{"formula": "Ga2SbS2", "sg": "#147", "xc": "r2SCAN+D4", "cell volume V [Å³]": 1546, "number of atoms in the cell": 60}
{"formula": "ScLiTe2", "sg": "#164", "xc": "r2SCAN+D3(BJ)", "unit cell volume [Å³]": 101.0, "number of atoms in the cell": 4}
{"formula": "CoTi16Si31", "sg": "#5", "xc": "DFT-r2SCAN", "unit-cell volume (Z = 2) [Å³]": 1341}
{"formula": "SnHgAg2SeS3", "sg": "#8", "xc": "r2SCAN+rVV10", "conventional cell volume (16 atoms) [Å³]": 400.0, "volume per atom [Å³]": 25.00}
{"formula": "AlGaScN3", "sg": "#156", "xc": "DFT-PBEsol", "conventional cell volume (6 atoms) [Å³]": 71.98}
{"formula": "Ir3CoGe4", "sg": "#6", "xc": "PET-OMat-S (machine-learned potential)", "cell volume V [Å³]": 123.5, "number of atoms in the cell": 8}
{"formula": "Au8Ni", "sg": "#139", "xc": "r2SCAN+rVV10", "cell volume (18 atoms) [Å³]": 297.0, "volume per atom [Å³]": 16.50}
{"formula": "CoMgRbF6", "sg": "#74", "xc": "DFT-r2SCAN", "volume of the unit cell [Å³]": 497.9, "number of atoms in the cell": 36}
{"formula": "BaIrRhGa5", "sg": "C2/m", "xc": "DFT-r2SCAN", "unit cell volume [Å³]": 645.9, "number of formula units Z": 4, "volume per atom [Å³]": 20.18}
{"formula": "MoTaTiSi6", "sg": "#3", "xc": "SevenNet-l3i5 (machine-learned potential)", "unit cell volume (Z = 1) [Å³]": 127.2}
{"formula": "YbAuGaAl2", "sg": "I4mm", "xc": "DFT-r2SCAN", "unit cell volume [Å³]": 192.7, "number of atoms in the cell": 10}
{"formula": "Sc2LuHoO6", "sg": "#38", "xc": "optB86b-vdW", "cell volume [Å³]": 232.8, "number of formula units Z": 2}
{"formula": "NaSbSe3", "sg": "#12", "xc": "PET-OMat-S (machine-learned potential)", "cell volume V [Å³]": 625.8, "number of atoms in the cell": 20}
{"formula": "Ti3N2", "sg": "#71", "xc": "r2SCAN+rVV10", "unit cell volume [Å³]": 112.7, "number of atoms in the cell": 10}
{"formula": "Zn2PdRu", "sg": "#225", "xc": "DFT-PBEsol", "volume of the unit cell [Å³]": 214.3, "number of formula units Z": 4, "volume per atom [Å³]": 13.39}
{"formula": "Cu3Ag3O2", "sg": "P1", "xc": "DFT-HSE06", "volume of the conventional unit cell (8 atoms) [Å³]": 106.5}
{"formula": "In15Ba24SbP32", "sg": "#1", "xc": "HSEsol", "unit cell volume [Å³]": 2115, "number of formula units Z": 1}
{"formula": "In5PdSc", "sg": "#123", "xc": "DFT (LDA)", "unit cell volume (7 atoms) [Å³]": 147.7}
{"formula": "Al4OsRu3", "sg": "#229", "xc": "PET-OMAD-S (machine-learned potential)", "unit-cell volume [Å³]": 211.5, "number of atoms in the cell": 16}
{"formula": "AlCd2Ca3", "sg": "#123", "xc": "DFT-PBEsol", "cell volume V (6 atoms) [Å³]": 156.6}
{"formula": "Ir3CuAl8", "sg": "#89", "xc": "DFT-PBEsol", "unit cell volume [Å³]": 186.4, "number of atoms in the cell": 12}
{"formula": "Al4Ga2N3As3", "sg": "#25", "xc": "DFT-PBEsol", "conventional cell volume (12 atoms) [Å³]": 187.7}
{"formula": "Zn2NbZr", "sg": "#38", "xc": "DFT-PBE", "volume of the conventional unit cell (Z = 2) [Å³]": 142.0}
{"formula": "LiNaTe", "sg": "#62", "xc": "optB86b-vdW", "unit cell volume [Å³]": 291.6, "number of formula units Z": 4}
{"formula": "WRuO5", "sg": "#38", "xc": "CHGNet 0.3.0 (machine-learned potential)", "unit cell volume (14 atoms) [Å³]": 189.4, "volume per atom [Å³]": 13.53}
{"formula": "Ni5CoRh4", "sg": "#12", "xc": "PET-OMat-S (machine-learned potential)", "unit-cell volume (20 atoms) [Å³]": 244.9}
{"formula": "Al2S2Se", "sg": "I41md", "xc": "rSCAN", "conventional cell volume (20 atoms) [Å³]": 489.4}
{"formula": "hcp Y", "sg": "P63/mmc", "xc": "DFT-PBEsol", "unit cell volume (2 atoms) [Å³]": 62.73, "volume per atom [Å³]": 31.36}
{"formula": "VLiCl3", "sg": "#182", "xc": "DFT-HSE06", "cell volume V (Z = 2) [Å³]": 204.7, "volume per atom [Å³]": 20.47}
{"formula": "Bi2Ba6SbI3", "sg": "#12", "xc": "r2SCAN+rVV10", "cell volume (24 atoms) [Å³]": 1099}
{"formula": "Sn3CuNi2", "sg": "R-3c", "xc": "SevenNet-l3i5 (machine-learned potential)", "cell volume (hexagonal axes, Z = 6) [Å³]": 644.2}
{"formula": "ZnY", "sg": "#63", "xc": "DFT-r2SCAN", "conventional cell volume [Å³]": 187.5, "number of atoms in the cell": 8}